Simulation summary

Q: What does r²SCAN shifted to the HSE06 gap give for apatite-type Pb5(AsO4)3Cl?
A: The static index of refraction (electronic only) is 2.07, the high-frequency dielectric constant ε_∞ is 4.28, the n(589 nm) is 2.13, the zero-frequency electronic birefringence Δn(0) is 0.012, the birefringence at 589 nm is 0.013 and the Abbe number is 26.
Measurements on Pb5(AsO4)3Cl (P63/m) find a refractive index of 2.14 (mimetite, at 589 nm, mean of the principal indices) and a size of the birefringence of 0.01 (mimetite, at 589 nm).

Task: estimate the r²SCAN+U shifted to the HSE06 gap result for Ca2NiPaO6 in C2/m.
Answer: static index of refraction (electronic only) 2.19, high-frequency dielectric constant ε_∞ 4.78, n(589 nm) 2.33, zero-frequency electronic birefringence Δn(0) 0.191, birefringence at 589 nm 0.289 and E_onset (direct absorption, α = 1/μm) 2.51 eV

Q: What does r²SCAN+rVV10 shifted to the HSE06 gap give for RaPb5S6 in C2/m?
A: The static index of refraction (electronic only) is 3.22, the high-frequency dielectric constant ε_∞ is 10.4, the n(589 nm) is 3.98, the zero-frequency electronic birefringence Δn(0) is 0.042, the birefringence at 589 nm is 0.189 and the E_onset (direct absorption, α = 1/μm) is 1.85 eV.

Q: What does r²SCAN shifted to the HSE06 gap give for calcium tantalum oxynitride (CaTaO2N) in I4/mcm?
A: The static index of refraction (electronic only) is 2.49, the high-frequency dielectric constant ε_∞ is 6.21, the n(589 nm) is 2.70, the zero-frequency electronic birefringence Δn(0) is 0.597, the birefringence at 589 nm is 0.808 and the E_onset (direct absorption, α = 1/μm) is 2.47 eV.

Q: What does r²SCAN shifted to the HSE06 gap give for Cr2ZrO8 in Pmn21?
A: The static index of refraction (electronic only) is 2.03, the high-frequency dielectric constant ε_∞ is 4.11, the n(589 nm) is 2.13, the zero-frequency electronic birefringence Δn(0) is 0.008, the birefringence at 589 nm is 0.006 and the Abbe number is 13.

Q: What does r²SCAN+rVV10 shifted to the HSE06 gap give for RbAg3HfS4 in P-43m?
A: The static index of refraction (electronic only) is 2.15, the high-frequency dielectric constant ε_∞ is 4.64, the n(589 nm) is 2.26, the E_onset (direct absorption, α = 1/μm) is 3.17 eV, the calculated absorption onset relative to the band gap is 0.79 eV and the E_onset (direct absorption, α = 10/μm) is 4.31 eV.

Task: estimate the r²SCAN shifted to the HSE06 gap result for ThRu4P12 in Im-3.
Answer: static index of refraction (electronic only) 4.08, high-frequency dielectric constant ε_∞ 16.7, n(589 nm) 5.34, E_onset (direct absorption, α = 1/μm) 1.73 eV, calculated absorption onset relative to the band gap 1.35 eV and E_onset (direct absorption, α = 10/μm) 2.07 eV

Q: What does r²SCAN+rVV10 shifted to the HSE06 gap give for AgInSnSe3 in Cmcm?
A: The static index of refraction (electronic only) is 3.48, the high-frequency dielectric constant ε_∞ is 12.1, the n(589 nm) is 4.78, the zero-frequency electronic birefringence Δn(0) is 0.196, the birefringence at 589 nm is 0.190 and the E_onset (direct absorption, α = 1/μm) is 1.61 eV.

Q: What does r²SCAN shifted to the HSE06 gap give for Na4MoO5 in P-1?
A: The static index of refraction (electronic only) is 1.88, the high-frequency dielectric constant ε_∞ is 3.54, the n(589 nm) is 1.94, the zero-frequency electronic birefringence Δn(0) is 0.092, the birefringence at 589 nm is 0.107 and the Abbe number is 23.

Q: What does r²SCAN shifted to the HSE06 gap give for zirconium pyrophosphate (ZrP2O7) in Pa-3?
A: The static index of refraction (electronic only) is 1.61, the high-frequency dielectric constant ε_∞ is 2.60, the n(589 nm) is 1.63, the Abbe number is 48, the E_onset (direct absorption, α = 1/μm) is 6.70 eV and the calculated absorption onset relative to the band gap is 0.20 eV.

Q: What does r²SCAN shifted to the HSE06 gap give for (NH4)2Ge7O15 in C2/c?
A: The static index of refraction (electronic only) is 1.67, the high-frequency dielectric constant ε_∞ is 2.78, the n(589 nm) is 1.69, the zero-frequency electronic birefringence Δn(0) is 0.011, the birefringence at 589 nm is 0.012 and the Abbe number is 51.

Task: estimate the r²SCAN shifted to the HSE06 gap + spin-orbit coupling result for 6H-lead iodide.
Answer: static index of refraction (electronic only) 2.58, high-frequency dielectric constant ε_∞ 6.63, n(589 nm) 3.00, zero-frequency electronic birefringence Δn(0) 0.087, birefringence at 589 nm 0.265 and E_onset (direct absorption, α = 1/μm) 2.11 eV
Experimentally, PbI2 (2H, P-3m1) has an electronic permittivity of 5.9 (along c). Experimentally, PbI2 (P-3m1) has a refractive index of 2.7.

Q: What does r²SCAN+rVV10 shifted to the HSE06 gap give for C2H5N5 in P21/c?
A: The static index of refraction (electronic only) is 1.72, the high-frequency dielectric constant ε_∞ is 2.97, the n(589 nm) is 1.75, the zero-frequency electronic birefringence Δn(0) is 0.306, the birefringence at 589 nm is 0.326 and the Abbe number is 40.

Q: What does r²SCAN+U shifted to the HSE06 gap give for AcMo3(BO3)4 in R32?
A: The static index of refraction (electronic only) is 1.96, the high-frequency dielectric constant ε_∞ is 3.83, the n(589 nm) is 2.00, the zero-frequency electronic birefringence Δn(0) is 0.075, the birefringence at 589 nm is 0.081 and the Abbe number is 31.

Q: What does r²SCAN shifted to the HSE06 gap give for NaCuHg2F8 in Cmmm?
A: The static index of refraction (electronic only) is 1.81, the high-frequency dielectric constant ε_∞ is 3.28, the n(589 nm) is 1.99, the zero-frequency electronic birefringence Δn(0) is 0.087, the birefringence at 589 nm is 0.163 and the E_onset (direct absorption, α = 1/μm) is 2.62 eV.

Task: estimate the r²SCAN+U shifted to the HSE06 gap result for orthorhombic perovskite sodium nickel fluoride.
Answer: static index of refraction (electronic only) 1.48, high-frequency dielectric constant ε_∞ 2.19, n(589 nm) 1.49, zero-frequency electronic birefringence Δn(0) 0.001, birefringence at 589 nm 0.001 and Abbe number 67
Measurements on it find a refractive index of 1.462 (at 589 nm).

Task: estimate the r²SCAN+rVV10 shifted to the HSE06 gap result for Cs6Cd2O5 in Cm.
Answer: static index of refraction (electronic only) 1.90, high-frequency dielectric constant ε_∞ 3.60, n(589 nm) 1.98, zero-frequency electronic birefringence Δn(0) 0.101, birefringence at 589 nm 0.149 and Abbe number 12

Q: What does r²SCAN shifted to the HSE06 gap give for AcBeGeH in P3m1?
A: The static index of refraction (electronic only) is 4.00, the high-frequency dielectric constant ε_∞ is 16.0, the n(589 nm) is 4.86, the zero-frequency electronic birefringence Δn(0) is 0.011, the birefringence at 589 nm is 1.206 and the E_onset (direct absorption, α = 1/μm) is 1.61 eV.

Q: What does r²SCAN+rVV10 shifted to the HSE06 gap give for Cs2MnVS4 in Fddd?
A: The static index of refraction (electronic only) is 2.11, the high-frequency dielectric constant ε_∞ is 4.45, the n(589 nm) is 2.43, the zero-frequency electronic birefringence Δn(0) is 0.351, the birefringence at 589 nm is 0.916 and the E_onset (direct absorption, α = 1/μm) is 2.25 eV.